Calculated properties

[HSE06 hybrid DFT] SrSn2Bi2 in P21/m, #11: calculated E_gap with SO coupling = 0.00 eV
[r2SCAN+rVV10] BaPdBi in P-6m2, #187: calculated E_gap with SO coupling = 0.00 eV
[r2SCAN meta-GGA] HfMn4Al8 in I4/mmm, #139: calculated E_gap with SO coupling = 0.00 eV
[r2SCAN meta-GGA] Pd4InSn in C2/m: calculated E_gap with SO coupling = 0.00 eV
[r2SCAN meta-GGA] MgZrZnSn in Pmmm, #47: calculated E_gap with SO coupling = 0.00 eV
[r2SCAN meta-GGA] Zr6PdBi2 in P-62m, #189: calculated E_gap with SO coupling = 0.00 eV
[r2SCAN meta-GGA] Sc3MgPt2 in Pmc21: calculated E_gap with SO coupling = 0.00 eV
[HSE06 hybrid DFT] Sn6Se5S in C2/m, #12: calculated E_gap with SO coupling = 0.18 eV
[r2SCAN meta-GGA] InGaSn in I4mm, #107: calculated E_gap with SO coupling = 0.00 eV
[r2SCAN meta-GGA] Ta3Ir5 in Cmmm, #65: calculated E_gap with SO coupling = 0.00 eV
[r2SCAN meta-GGA] BaPt2SnSb in P21/m: calculated E_gap with SO coupling = 0.00 eV
[r2SCAN meta-GGA] Sc6Co2Te in Immm: calculated E_gap with SO coupling = 0.00 eV
[HSE06 hybrid DFT] Zn0.886Cd0.114Se in P63mc, #186, disordered solid solution: calculated E_gap with SO coupling = 2.25 eV, calculated bandgap bowing coefficient b = 0.44 eV
[r2SCAN meta-GGA] Ca4PtCu3 in Pmm2, #25: calculated E_gap with SO coupling = 0.00 eV
[r2SCAN+rVV10] Pu3IBr7 in Cm, #8: calculated E_gap with SO coupling = 0.00 eV
[r2SCAN meta-GGA] Sc3Pt2Au in P4/mmm, #123: calculated E_gap with SO coupling = 0.00 eV
[r2SCAN+rVV10] KLiUSe3 in P21/m, #11: calculated E_gap with SO coupling = 0.00 eV
[HSE06 hybrid DFT] Sr2AgSb in Amm2, #38: calculated E_gap with SO coupling = 0.00 eV
[HSE06 hybrid DFT] Zn38PdO40 in P3m1, #156: calculated E_gap with SO coupling = 2.40 eV, decomposition energy ΔEd (compound minus competing phases) = 29 meV atom⁻¹
[r2SCAN+rVV10] Ba6IrS2Br3 in C2/m, #12: calculated E_gap with SO coupling = 0.00 eV
[r2SCAN meta-GGA] TaPd2Cu2 in C2/m, #12: calculated E_gap with SO coupling = 0.00 eV
[r2SCAN meta-GGA] Y3RhIr2InSn2 in Amm2, #38: calculated E_gap with SO coupling = 0.00 eV
[HSE06 hybrid DFT] P0.25Ga0.75N in P63mc, #186, disordered solid solution (remark: The cell didn't keep the structure that is given, since its atoms moved up to 1.6 Å from their sites, so its values are those of a distorted form): calculated E_gap with SO coupling = 1.49 eV
[r2SCAN meta-GGA] Pd2SnTe in P21/c, #14: calculated E_gap with SO coupling = 0.00 eV